Crystal; Space group; Functional; Result
Cu2Al3; P-3m1; r2SCAN; volume 15 Å³/atom
triclinic Li6Nb2O7; P-1, #2; HSE06; calculated band-gap energy 1.2 eV
AgAl; P4/nmm; r2SCAN; "C_abs/V of a small sphere in water (400–700 nm) 9.3 μm²/μm³; C_abs/V of a small sphere in water (700–1350 nm) 3.6 μm²/μm³"
orthorhombic Hf2TiNiIr2Al3; Amm2, #38; r2SCAN; calculated band-gap energy 0.0 eV
trigonal NaSrZnF6; P312, #149; r2SCAN; net magnetic moment μ 0.1 μB per atom
monoclinic C3H5ClCu2N4S; C2/c, #15; r2SCAN+rVV10; "average Bader charge of Cu 0.71 e; average Bader charge of C 0.26 e; average Bader charge of N -0.47 e; average Bader charge of H 0.05 e; average Bader charge of S 0.12 e; average Bader charge of Cl -0.66 e"
tetragonal Nb2CrIr9; P4/mmm, #123; r2SCAN; density of states at the Fermi level 0.53 per eV per atom
orthorhombic Sr3GaAlSi2; Imm2, #44; r2SCAN; "ε_2^inter(0.5 eV) 4.5; ε_2^inter(0.75 eV) 5.1; ε_2^inter(1 eV) 9.6; ε_2^inter(1.25 eV) 9.7; ε_2^inter(1.5 eV) 8.3; ε_2^inter(2 eV) 13"